At the EAM (force field) level, intermetallic TiCoCuAl (space group Pmm2, #25) (remark: doubtful: it relaxed to a cell whose proportions differ from the given one's by over 8%) shows a unit-cell volume (4 atoms) of 57.10 Å³.
At the DFT (r2SCAN) level, Be₂B₂O₅ (space group C2, #5) shows a unit cell volume of 248.4 Å³ and a number of atoms in the cell of 36.
According to DFT-PBEsol, ScAsS₂ (space group C2/c, #15) has a cell volume V of 339.1 Å³ and a number of atoms in the cell of 16.
At the DFT (r2SCAN) level, BaSrAg (space group C2/m) shows a conventional cell volume of 519.5 Å³ and a number of formula units Z of 4.